r2SCAN meta-GGA gives GaAlPN (P3m1, trigonal) a cell volume (4 atoms) of 62.00 Å³.

HSE06 hybrid DFT gives KTlMg2F6 (Fm-3m, cubic) a cell volume (Z = 4) of 535.6 Å³.

HSE06 hybrid DFT gives PbCdSn2Se4 (C2/m, monoclinic) a cell volume of 430.8 Å³, a number of atoms in the cell of 16 and a volume per atom of 26.93 Å³.

PET-OMat-S (machine-learned potential) predicts that CoIn4Cu5 (P3m1, trigonal) has a cell volume (10 atoms) of 175.0 Å³ and a volume per atom of 17.50 Å³.

HSE06 hybrid DFT gives TiRuV2N4 (P3m1, trigonal) a cell volume (Z = 1) of 82.79 Å³ and a volume per atom of 10.35 Å³.

DFT (PBEsol) gives Mg2AgInSe4 (I-42m, tetragonal) a cell volume of 427.0 Å³, a number of formula units Z of 2 and a volume per atom of 26.69 Å³.

DFT (PBEsol) gives SnSiO4 (I41md) a cell volume (24 atoms) of 240.5 Å³ and a volume per atom of 10.02 Å³.

PET-OMat-S+D3(BJ) (machine-learned potential) gives AsP3Se6 (Cm, monoclinic) a cell volume (Z = 2) of 437.2 Å³.

r2SCAN+rVV10 gives GeSiS3 (P21/c) a cell volume of 463.8 Å³ and a number of formula units Z of 4.

r2SCAN+SOC predicts that RuCuZnSn (F-43m) has a cell volume of 237.6 Å³ and a number of atoms in the cell of 16.

DFT (PBEsol) gives Si4GeSn3 (P2, monoclinic) a cell volume of 202.3 Å³ and a number of formula units Z of 1.

DFT (PBEsol) predicts that Mg3Zn2CdTe6 (P31m, trigonal) has a cell volume of 378.9 Å³ and a number of formula units Z of 1.

r2SCAN meta-GGA predicts that Sr2AgSbO6 (I4/m, tetragonal) has a cell volume of 268.7 Å³, a number of atoms in the cell of 20 and a volume per atom of 13.44 Å³.

DFT (PBEsol) predicts that full-Heusler Ba2AuSb has a cell volume of 532.8 Å³, a number of atoms in the cell of 16 and a volume per atom of 33.30 Å³.

CHGNet 0.3.0 (machine-learned potential) gives Ni2PdIn3 (Cmmm) a cell volume (Z = 2) of 223.9 Å³.

r2SCAN meta-GGA predicts that K2MnVO4 (I-4, tetragonal) has a cell volume of 251.4 Å³ and a number of formula units Z of 2.

r2SCAN meta-GGA predicts that Sc6BiP2Se3 (C2/m, monoclinic) has a cell volume (24 atoms) of 504.7 Å³.

PET-OMAD-S (machine-learned potential) predicts that Si2Ge3C (Cm) has a cell volume of 207.1 Å³ and a number of atoms in the cell of 12.

r2SCAN+rVV10 predicts that CsZr3N4 (P63/mmc) has a cell volume (16 atoms) of 233.3 Å³.

r2SCAN meta-GGA predicts that BaV3O8 (P2_1/m, monoclinic) has a cell volume (Z = 2) of 322.8 Å³ and a volume per atom of 13.45 Å³.

r2SCAN meta-GGA predicts that Mn3B4 (Immm, orthorhombic) has a cell volume of 114.1 Å³, a number of atoms in the cell of 14 and a volume per atom of 8.150 Å³.

HSE06 hybrid DFT gives ordered Mg0.5Hg0.5S (C2/m, monoclinic) a cell volume of 186.0 Å³, a number of atoms in the cell of 8 and a volume per atom of 23.25 Å³.

DFT (PBEsol) predicts that YPd2Si2 (I4/mmm, tetragonal) has a cell volume of 166.3 Å³ and a number of formula units Z of 2.

r2SCAN meta-GGA predicts that Ru2TaGe (I4/mmm, tetragonal) has a cell volume of 117.7 Å³, a number of formula units Z of 2 and a volume per atom of 14.71 Å³.